Simulation summary

crystal, space group, case, theory, remark, minimum stable charge [e]
anatase TiO2, I41/amd, F on O's site next to a vacancy of Ti, HSE06, shallow levels aren't counted, -3
sinoite (Si2N2O), -, oxygen divacancy (V(O)–V(O)), HSE06, shallow levels aren't counted, -2